DFT results

Crystal, Theory, Unit-cell volume [Å³], Number of formula units Z
hexagonal PdTe, r²SCAN, 86.92, 2